| Formula | Symmetry | System | Functional | Result |
|---|---|---|---|---|
| Sc2Si | P63/mmc | at the lattice parameters of Sc2Al | PBEsol | frequency of the lowest Γ-point optical mode (negative values denote imaginary frequencies) 129.6 cm^-1 |
| NdSbTe3Tm | Pmm2 | - | r2SCAN+rVV10 | mass per unit volume 7.87 g cm⁻³; formation energy with respect to competing phases 57 meV/atom; DOS at the Fermi level 0.13 per eV per atom |
| Ba3Cl3F6In | P63/m | - | r2SCAN | enthalpy of formation -3.41 eV per atom |
| InKO2 | R-3m | - | optB86b-vdW | mass per unit volume 5.29 g cm⁻³; formation energy with respect to competing phases -124 meV/atom |